r2SCAN+rVV10 predicts that TaV3Se8 (P-6m2, No. 187) has a bulk modulus K of 44 GPa.

r2SCAN+rVV10 gives C16H4F10N4 (P-1, No. 2) a bulk modulus K of 16 GPa.